Simulation summary

Q: What does r2SCAN with HSE06 band edges give for Er on Sc's site in Ba6Sc2Al4O15 [P2/c] (in the growth that favours it most)?
A: The defect formation energy at the valence band maximum (q = 0) is 0.13 eV.

Task: estimate the r2SCAN with HSE06 band edges result for the O vacancy in SrSnV2O8 [C2/c] (8f site at (0.23, 0.23, 0.21), most favorable growth conditions for the defect).
Answer: defect formation energy at the valence band maximum (q = +2) -3.61 eV, defect formation energy at the valence band maximum (q = +1) -0.90 eV, defect formation energy at the valence band maximum (q = 0) 2.35 eV and defect formation energy at the valence band maximum (q = -1) 6.21 eV